Task: estimate the DFT-PBE result for Y5Co3C8Cl2 in P1.
Answer: cell volume 279.0 Å³ and number of formula units Z 1

Task: estimate the r2SCAN+U result for Co3O4 in Fd-3m.
Answer: volume of the conventional unit cell 528.6 Å³ and number of formula units Z 8

Task: estimate the PBE+U result for Eu4PrB3O10 in Cm.
Answer: unit-cell volume (36 atoms) 534.6 Å³

Q: What does r2SCAN+U+rVV10 give for K2MnI2Br2 in C2/m?
A: The unit cell volume (Z = 2) is 491.3 Å³.

Task: estimate the MACE-MPA-0 (machine-learned potential) result for Mn2SnNi9 in P-3m1.
Answer: unit cell volume (Z = 1) 143.1 Å³

Task: estimate the r2SCAN+rVV10 result for Na2Pb3NpS6 in C2/m.
Answer: volume of the conventional unit cell (24 atoms) 587.8 Å³ and volume per atom 24.49 Å³

Q: What does DFT (LDA) give for SiTa in I-4m2?
A: The conventional cell volume is 64.28 Å³ and the number of formula units Z is 2.

Task: estimate the PET-OMAD-S (machine-learned potential) result for CaCuPtSi2 in I-4m2.
Answer: unit cell volume 164.1 Å³, number of atoms in the cell 10 and volume per atom 16.41 Å³

Q: What does revPBE give for Co2FeGa in Fm-3m?
A: The conventional cell volume (16 atoms) is 190.7 Å³ and the volume per atom is 11.92 Å³.

Q: What does DFT-r2SCAN give for MgSi2C2 in R-3m?
A: The volume of the conventional unit cell (hexagonal axes) is 168.9 Å³ and the number of formula units Z is 3.

Task: estimate the r2SCAN+rVV10 result for YCuIn in P-62m.
Answer: unit-cell volume (9 atoms) 185.8 Å³

Task: estimate the PBE0 result for La5Ge3 in P63/mcm.
Answer: unit cell volume (16 atoms) 492.0 Å³

Q: What does r2SCAN+rVV10 give for Ba2GeSbTe5 in Cmc21?
A: The unit cell volume is 1280 Å³ and the number of atoms in the cell is 36.

Q: What does r2SCAN+rVV10 give for NaBe4P3 in Cmcm?
A: The unit cell volume (Z = 4) is 439.4 Å³.

Q: What does MACE-MPA-0 (machine-learned potential) give for Mn2ZnCuIn8 in P422?
A: The volume of the unit cell is 252.8 Å³, the number of atoms in the cell is 12 and the volume per atom is 21.06 Å³.

Task: estimate the DFT-r2SCAN result for TaSb3O8 in Pc.
Answer: cell volume 320.2 Å³, number of formula units Z 2 and volume per atom 13.34 Å³